1. monoclinic C10H4Br2N4S4 in P21/c, No. 14, at a pressure of 1 GPa: rVV10 lowest zone-centre optic mode frequency (negative when imaginary) 34.58 cm^-1
2. orthorhombic GaCu2AgSe4 in Pmn21, No. 31: DFT (r2SCAN) mean atomic volume 22.4 A^3/atom
3. orthorhombic RuCaNa2O4 in Imma, No. 74: DFT (r2SCAN) formation energy relative to the convex hull 25 meV atom⁻¹, atomization energy per atom 4.67 eV atom⁻¹, density 4.36 g/cm³
4. C4H12N18O4Zn in P21/c: r2SCAN+rVV10 formation energy relative to the convex hull 217 meV atom⁻¹, atomization energy per atom 4.29 eV atom⁻¹, density 2.10 g/cm³
5. tetragonal NbAgK2O4 in I-4, No. 82: DFT (r2SCAN) hole effective mass in the ab plane 5.4 m0, hole effective mass along [001] 2.1 m0
6. CuRhF6 in P-31c: AM05 maximum local spin moment 0.727 Bohr magnetons
7. GaSb0.622P0.378 in F-43m, No. 216, random-alloy phase: hybrid DFT (HSE06) band gap from the valence band maximum to the conduction band edge at L 1.29 eV, conduction band edge near k = (0.35, 0.35, 0.35) relative to the VBM 1.46 eV, conduction band edge near k = (0.85, 0, 0) relative to the VBM 1.47 eV
8. Rb3Cd2SnF9 in P-3m1: DFT (r2SCAN) calculated min. direct gap (incl. SOC) 3.43 eV
9. tetragonal MnBa3S5 in I4/mcm, No. 140: r2SCAN+rVV10 mean atomic volume 26.7 A^3/atom
10. orthorhombic PbHg2Pd2Te in Cmcm, No. 63: DFT (r2SCAN) E_f -0.20 eV atom⁻¹
11. rhombohedral Ga3Co7Cr4 in R-3m, No. 166: DFT (r2SCAN) density 8.63 g/cm³, energy relative to competing phases 61 meV atom⁻¹, atomization energy per atom 3.99 eV atom⁻¹, density of states at the Fermi level 0.61 per eV per atom
12. cubic RuCa2H6 in Fm-3m, No. 225, electrons as charge carriers: HSE06 + spin-orbit coupling Seebeck coefficient α for a doping density of 1e+18/cm³ at 600 K -633 uV/K, Seebeck coefficient α for a doping density of 1e+19/cm³ at 600 K -435 uV/K, Seebeck coefficient α for a doping density of 1e+20/cm³ at 600 K -243 uV/K, Seebeck coefficient α for a doping density of 1e+21/cm³ at 600 K -87 uV/K